First-principles data

CaZnOS (space group P63mc) by PBEsol+D3(BJ) => conventional cell volume 132.1 Å³, number of formula units Z 2
TaNiSn (space group F-43m, No. 216) by r²SCAN => unit-cell volume 211.6 Å³, number of atoms in the cell 12
Pd4Ge (space group P-1, No. 2) by r²SCAN => unit cell volume (Z = 2) 149.4 Å³
Zr2TeSe (space group Pmc21) by mBEEF => unit cell volume 180.5 Å³, number of formula units Z 2, volume per atom 22.56 Å³
monoclinic MoO2 by r²SCAN+D4 => volume of the unit cell (Z = 4) 130.7 Å³
Cs4BaV6O18 (space group R3c, No. 161) by r²SCAN => unit-cell volume (hexagonal axes) 3372 Å³, number of atoms in the cell 174
LiIn4Cl5 (space group I4/m) by r²SCAN+rVV10 => unit cell volume (Z = 2) 522.0 Å³, volume per atom 26.10 Å³
LiCuTa2O6 (space group R3, No. 146) by GGA-PBE => unit cell volume (hexagonal axes, 30 atoms) 332.9 Å³
TaBr2F (space group C2/m, No. 12) by rev-vdW-DF2 => conventional cell volume 377.3 Å³, number of formula units Z 4
Mg7InSn2 (space group I4/mmm, No. 139) by r²SCAN => unit cell volume 487.2 Å³, number of formula units Z 2
rock-salt PbSe (space group Fm-3m) by LAK => unit cell volume (8 atoms) 250.9 Å³
Ni13Rh2 (space group P-1, No. 2) by r²SCAN => conventional cell volume (Z = 1) 166.1 Å³, volume per atom 11.07 Å³
Na3NpPu3S8 (space group R-3m, No. 166) by r²SCAN+rVV10 => cell volume (hexagonal axes) 1117 Å³, number of atoms in the cell 45
Sr6RhPt (space group P-31c, No. 163) by r²SCAN => cell volume 666.7 Å³, number of atoms in the cell 16
MnCo2Ir (space group P4/nmm) by r²SCAN => cell volume V 202.1 Å³, number of atoms in the cell 16
Y2SbTe (space group R3m, No. 160) by optB88-vdW => cell volume V (hexagonal axes, Z = 3) 361.9 Å³